HfFePb (P-62m) by SevenNet-0 (machine-learned potential) → volume of the conventional unit cell 175.8 Å³, number of formula units Z 3
CdTe by PBEsol → volume of the conventional unit cell 274.9 Å³, number of formula units Z 4
monoclinic SiTeS4 (P2/m) by r2SCAN+D3(BJ) → volume of the conventional unit cell (6 atoms) 128.9 Å³
hexagonal Hf2Si (P-62m) by TM → volume of the conventional unit cell 166.7 Å³, number of formula units Z 3, volume per atom 18.52 Å³
tetragonal Ti2Mn4Au3 (P4/nmm) by r²SCAN → volume of the conventional unit cell 287.6 Å³, number of formula units Z 2, volume per atom 15.98 Å³
hexagonal ZrWN2 (P-6) by optB86b-vdW → volume of the conventional unit cell 140.8 Å³, number of atoms in the cell 12
Hf3ZrCu4 (P4/mmm) by MACE-MPA-0 (machine-learned potential) → volume of the conventional unit cell 136.3 Å³, number of formula units Z 1, volume per atom 17.04 Å³
Mg3CdS4 (P-43m) by r²SCAN → volume of the conventional unit cell 186.6 Å³, number of formula units Z 1
delafossite YCuO2 (R-3m) by PET-OMAD-S+D3(BJ) (machine-learned potential) → volume of the conventional unit cell (hexagonal axes) 177.0 Å³, number of atoms in the cell 12
rhombohedral Ga2B2N3As (R3m) by PET-OMAD-S (machine-learned potential) → volume of the conventional unit cell (hexagonal axes) 254.1 Å³, number of formula units Z 3
triclinic MnRhF6 (P-1) by r2SCAN+U → volume of the conventional unit cell (32 atoms) 384.3 Å³, volume per atom 12.01 Å³
triclinic Ag2Zn2AlGaS6 (P1) by r²SCAN → volume of the conventional unit cell (12 atoms) 249.3 Å³
tetragonal Ni5Li2Sn (I4/mmm) by PBEsol → volume of the conventional unit cell 184.2 Å³, number of atoms in the cell 16
InGa3Al2As6 (P3m1) by GFN1-xTB (tight binding) → volume of the conventional unit cell (Z = 1) 281.4 Å³, volume per atom 23.45 Å³
hexagonal Ba2CaGa6 (P6/mmm) by r²SCAN → volume of the conventional unit cell (9 atoms) 239.8 Å³
monoclinic RbCuZrS3 (P21/m) by r2SCAN+rVV10 → volume of the conventional unit cell 278.0 Å³, number of formula units Z 2
orthorhombic AuSH (Aem2) by r2SCAN+D4 → volume of the conventional unit cell 217.8 Å³, number of formula units Z 4
tetragonal Sr2HfMnO6 (P4/mmm) by PBE (remark: not the ground state) → volume of the conventional unit cell 128.6 Å³, number of atoms in the cell 10
tetragonal Sr5CaNb2O8 (I4/mmm) by SevenNet-l3i5 (machine-learned potential) → volume of the conventional unit cell (32 atoms) 489.7 Å³
Zn2NiSeO6 (C2/c) by r2SCAN+U → volume of the conventional unit cell (40 atoms) 420.8 Å³
C14 HfFe2 (P63/mmc) by PBEsol → volume of the conventional unit cell (12 atoms) 161.5 Å³, volume per atom 13.46 Å³
monoclinic HfTaZr2Ti4Si8 (Cm) by PBEsol → volume of the conventional unit cell 496.2 Å³, number of formula units Z 2
rhombohedral Pb3SnO6 (R-3) by LDA → volume of the conventional unit cell (hexagonal axes, 30 atoms) 414.2 Å³
orthorhombic CdSnTe2 (Cmmm) by LDA → volume of the conventional unit cell (24 atoms) 680.1 Å³
orthorhombic Cu2GeS3 (Imm2) by r²SCAN → volume of the conventional unit cell 219.4 Å³, number of atoms in the cell 12
trigonal Ag2Cu7 (P-31m) by PBEsol → volume of the conventional unit cell 113.7 Å³, number of atoms in the cell 9
ZrI2 (Pmn21) by r²SCAN → volume of the conventional unit cell 408.5 Å³, number of atoms in the cell 12, volume per atom 34.04 Å³
LuAgHgF6 (P-6) by HSE06 → volume of the conventional unit cell 116.1 Å³, number of formula units Z 1
hexagonal In3PAs2 (P63mc) by PET-OMat-S+D3(BJ) (machine-learned potential) → volume of the conventional unit cell (Z = 2) 330.7 Å³
monoclinic CaPb5Te6 (C2/m) by r2SCAN+rVV10 → volume of the conventional unit cell 814.1 Å³, number of atoms in the cell 24
orthorhombic LaGaTe2 (Cmcm) by r2SCAN+rVV10 → volume of the conventional unit cell (16 atoms) 525.0 Å³
NaAg3ZrSe4 (P-43m) by r2SCAN+rVV10 → volume of the conventional unit cell 245.7 Å³, number of formula units Z 1